compound & space group & theory & remark & result \\
\hline
GeSi7As6 & C2/m & r2SCAN0 & - & total spin moment 0.00 μB/formula unit \\
SrMnSn & P4/nmm & HSEsol & - & total magnetic moment 0.00 μB/formula unit \\
Ru3PrSi2 & P6/mmm, #191 & PBE & 4f moments left out & total magnetic moment per formula unit 0.00 μB \\
PtCo3Fe4 & I4/mmm, #139 & N12 & another spin order may be lower & net magnetic moment 15.93 μB/formula unit \\
SnMn3As4O16 & Pm, #6 & r2SCAN & another spin order may be lower & net magnetic moment 13.01 μB/formula unit \\
NiAs-type cobalt arsenide & - & r2SCAN+rVV10 & the magnetic order is undecided & total spin moment 0.00 μB per formula unit \\
VSCl & C2/m, #12 & HSE06+D3 & the magnetic order is undecided & net moment per formula unit 2.00 μB \\
ZnV3O7 & Pnma & r2SCANh & the magnetic order is undecided & net magnetic moment per formula unit 3.00 μB \\
AlGaCu2Te4 & I-4, #82 & HSEsol & - & net magnetic moment 0.00 μB per formula unit \\
Nb3B2 & P4/mbm, #127 & r2SCAN & - & net moment per formula unit 0.00 μB \\
InCo3Mn2 & Cmmm, #65 & r2SCAN & another spin order may be lower & total spin moment 10.77 μB/formula unit \\
Rh6Al5Si2 & R-3m & r2SCAN & - & magnetic moment 0.00 μB per formula unit \\
ZnPd4Co & P4/mmm, #123 & HISS & another spin order may be lower & total magnetic moment 2.90 μB/formula unit \\
Hf2Ba2Ge3O12 & P21, #4 & r2SCAN & - & magnetic moment 0.00 μB per formula unit \\
Pt5Pd3Cr2 & Pm, #6 & LDA & not the ground state & net magnetic moment 0.00 μB/formula unit \\
MnS2 & P-3m1 & LDA & other calculations of this phase find no net moment & magnetic moment per formula unit 2.25 μB \\